Computed values

compound & symmetry & method & remark & result \\
\hline
Ga$_{2}$SrB$_{2}$O$_{7}$ & Cmcm & r2SCAN+rVV10 & - & magnetic moment per formula unit 0.00 μB \\
C$_{4}$H$_{6}$MnO$_{5}$ & Pna2$_{1}$ & r2SCAN+U+rVV10 & - & magnetic moment 0.00 μB/formula unit \\
CaLuNi & Pmmn & r2SCAN & - & magnetic moment per formula unit 0.00 μB \\
Fe$_{4}$MgSrO$_{8}$ & P2$_{1}$ & HSE06 & - & net moment per formula unit 0.00 μB \\
MnPt6Sb & P4/mmm & r2SCAN & - & total magnetic moment 0.00 μB/formula unit \\
Co$_{7}$Rh & Fm$\bar{3}$m & LDA & - & total spin moment 9.99 μB/formula unit \\
GaNi$_{2}$Lu$_{2}$ & Immm & PBEsol & - & net moment per formula unit 0.00 μB \\
PtCr$_{2}$Ge & P4/mmm & PBE & - & total magnetic moment per formula unit 0.00 μB \\
SbClF$_{2}$ & P2$_{1}$/m & r2SCAN+D3 & - & magnetic moment 0.00 μB/formula unit \\
TcSn15Ge8Si7Te & P1 & r2SCAN & - & magnetic moment 0.00 μB/formula unit \\
MnO & I-4m2 & HSEsol & - & net moment per formula unit 0.00 μB \\
Tl$_{9}$Ba$_{2}$Na & P4/mmm & PBEsol & - & total spin moment 0.00 μB/formula unit \\
MnPdSrSi$_{2}$ & F222 & HSE06 & another spin order may be lower & net moment per formula unit 4.00 μB \\
CoGeNS$_{2}$ & Pmm2 & r2SCAN+rVV10 & - & net moment per formula unit 0.06 μB \\
Pt$_{6}$MnZr & Fm$\bar{3}$m & r2SCAN & - & total spin moment per formula unit 0.00 μB \\
Ti$_{2}$NiN$_{3}$ & C2/m & r2SCAN & - & net moment 0.00 μB/formula unit \\
RbNa3Mg4F12 & Pmc21 & r2SCAN & - & magnetic moment 0.00 μB/formula unit \\
MoZnO$_{2}$ & P4$_{2}$/mmc & r2SCAN+U & - & magnetic moment 0.00 μB per formula unit \\
MnTa$_{8}$Tm$_{7}$C$_{16}$ & P$\bar{1}$ & r2SCAN & 4f moments left out; the magnetic order is undecided & total magnetization per formula unit 0.00 Bohr magnetons \\
InMnO$_{4}$F$_{2}$ & Cmme & r2SCAN+rVV10 & - & net magnetic moment 0.00 μB per formula unit \\
Pd$_{2}$CoAuAs$_{2}$ & P$\bar{4}$m2 & HSE06 & another spin order may be lower & net moment per formula unit 2.33 μB \\
Rh$_{2}$GdSi$_{2}$ & I4/mmm & PBE & in its own antiferromagnetic order & net moment 0.00 μB/formula unit \\
Mn3Rh4As & Im-3m & r2SCAN+rVV10 & - & magnetic moment 14.04 μB/formula unit \\
Bi$_{2}$Se$_{3}$ (bismuth selenide) & P321 & vdW-DF3-opt2 & - & net moment 0.00 μB/formula unit \\
Fe3Co4Si & P4/mmm & PBEsol & - & total spin moment 13.58 μB/formula unit \\
Fe$_{6}$Mn & C2/m & LDA & not the ground state & total magnetic moment 0.00 μB per formula unit \\
Zr$_{2}$Te$_{4}$O$_{11}$Cl$_{2}$ & P$\bar{1}$ & r2SCAN+rVV10 & - & total spin moment 0.00 μB per formula unit \\
B2 NiSi & Pm-3m & r2SCAN & - & net moment per formula unit 0.00 μB \\
Mn$_{6}$PtFe & Cmcm & PBEsol & doubtful; another spin order may be lower & magnetic moment per formula unit 1.66 μB \\
AuLaTe$_{2}$ & Pbcm & r2SCAN+rVV10 & - & net magnetic moment 0.00 μB per formula unit \\
NiFeC$_{2}$O$_{6}$ & R$\bar{3}$ & PBE & not the ground state & magnetic moment per formula unit 2.11 μB \\
PtNa$_{2}$H$_{4}$ & I4/mmm & r2SCANh & - & magnetic moment 0.00 μB/formula unit \\